Crystal	Space group	System	Method	Remark	Result	experiment
CaInAs	P4/nmm	-	r²SCAN+rVV10	-	quadrupole coupling size (In) 390 MHz; highest NQR line (In) 65.0 MHz; field gradient Vzz (As) 9.80 ×10²¹ V/m²; field gradient's asymmetry (As) 0.00; quadrupole coupling size (As) 73.7 MHz; highest NQR line (As) 36.8 MHz	-
TiMoCo$_2$Ge$_2$ (201)	P$\bar{4}$m2	ISPIN = 1	r²SCAN+rVV10	may be polar	surface energy 2.8 J/m2	-
scheelite-type CaMoO4	I41/a	Cl on O's site	r²SCAN with HSE06 band edges	further charges may be stable	emission width at 300 K (hole capture at charge 0) 0.62 eV	-
C$_{22}$H$_{18}$CuN$_2$O$_{18}$Yb$_2$	P$\bar{1}$	-	r²SCAN+rVV10	-	nearest neighbours (H–O) 0.98 Å; nearest neighbours (H–C) 1.08 Å; nearest neighbours (C–O) 1.24 Å; nearest neighbours (N–C) 1.33 Å; nearest neighbours (C–C) 1.38 Å; nearest neighbours (N–Cu) 1.94 Å	-
MgZn$_7$Se$_8$	F$\bar{4}$3m	F replacing Se (FSe), 16e (0.13, 0.13, 0.13), under optimal growth conditions for forming this defect	r²SCAN with HSE06 band edges	-	formation energy with Fermi level at valence band top (charge +1) 0.33 eV; formation energy with Fermi level at valence band top (charge -1) 4.46 eV	-
PaMo$_4$O$_{12}$	I4/mmm	-	HSE06 hybrid DFT	-	theoretical band gap 0.0 eV	-
Y$_2$Fe$_5$Si$_4$	Fmmm	-	r²SCAN + spin-orbit coupling	-	spin magnetisation 0.17 T	-
MnPtRh$_2$	P4/mmm	under an applied pressure of 2.5 GPa	optB88-vdW	-	density of states within about 0.2 eV of the Fermi level 1.305 states/eV per atom; mean Fermi velocity 3.138 10⁵ m/s; spin polarisation near the Fermi level 52.92 %; largest spin moment on one atom 3.146 μB	-
Mn2GeO4	Pnma	-	r²SCAN+U	-	Neel temperature 44 K; mean field temperature 73 K; Curie Weiss temperature -109 K	Néel temperature 47 K (olivine, highest of three magnetic transitions), Curie-Weiss temperature -162 K (orthorhombic)
wurtzite CdO	P63mc	-	r2SCAN meta-GGA	-	vibrational free energy (50 K) 46 meV/atom; vibrational free energy (100 K) 42 meV/atom; vibrational free energy (200 K) 25 meV/atom; vibrational free energy (298 K) -1 meV/atom; vibrational free energy (600 K) -121 meV/atom; vibrational free energy (1000 K) -336 meV/atom	-
Mn$_3$PdPt$_4$	Cmmm	-	r2SCAN meta-GGA	-	energy of formation -0.6 eV/atom	-
Zn$_2$SiS$_4$	I$\bar{4}$2m	T = 600 K	r2SCAN meta-GGA	-	lattice thermal conductivity 5.9 W/(m K); isotopically pure lattice thermal conductivity 6.0 W/(m K); lattice thermal conductivity in 100 nm grains 3.2 W/(m K); lattice thermal diffusivity 3.1 mm²/s; isochoric heat capacity 1.92 MJ/(m³ K); heat capacity weighted anharmonic linewidth percent of frequency 3.5	-
Na$_4$UO$_5$ (001)	I4/m	Na$_4$UO$_5$-terminated, with Na$_4$UO$_5$ beneath	r2SCAN meta-GGA	-	surface energy 0.6 J/m2	-
Zr$_3$CN$_2$	C2/c	-	r2SCAN meta-GGA	-	elastic constant (C46) 23.0 GPa	-
D03 Fe$_3$Si	-	uniaxial [111] strain of -4.5%	PBEsol+DMFT	-	largest lasting moment of a d shell in the paramagnet 2.251 μB; largest instantaneous moment of a d shell 2.546 μB	-
La4NiAl3	Pmm2	on the lattice of La4NiGa3	DFT (PBEsol)	-	lowest optical phonon at the zone centre (negative if imaginary) -28.75 cm⁻¹	-